I1 Na1 Ni1 O6 (space group P312, No. 149) was studied in r²SCAN with spin–orbit coupling (remark: The holes are so heavy that they may hop rather than move in bands, which the calculation assumes), where its intrinsic Seebeck coefficient at 900 K equals -148 μV/K.
In6 La1 Mg1 (space group P4/mmm, No. 123) was studied in r²SCAN, where its abs(CQ) for Mg equals 3.38 MHz and its highest pure quadrupole resonance frequency of magnesium equals 1.02 MHz.
Within r²SCAN+U, Ca1 Fe2 O5 Sr1 (space group Pna21, No. 33) is found to have a me* of 13.00 m₀.
Within r²SCAN with spin–orbit coupling, LiBeInBr4 (space group P21/m) is found to have a SOC-induced valence-band spin splitting of 0.00 meV, a linear spin-splitting coefficient for holes of 0.00 eV Å, a spin splitting of the conduction band of 0.00 meV and a conduction-band spin-splitting coefficient α of 0.00 eV Å.
The (110) facet of dipotassium pentaselenide (space group C2/m, No. 12) (film thickness 12.3 Å) was studied in HSE06, where its computed band gap equals 2.1 eV.
CeCmO4 (space group I41/amd) was studied in r²SCAN, where its E_f(V_O) at the surface equals 0.51 eV.
Ba1 In2 Ir1 Pd1 (space group P4/nmm, No. 129) was studied in LDA, where its density of states N(E) averaged over approximately EF ± 0.2 eV equals 0.546 states/eV per atom.
B2 Ca1 Co1 Ru1 (space group I-4m2, No. 119) was studied in r²SCAN, where its cell volume per atom equals 14 Å³/atom.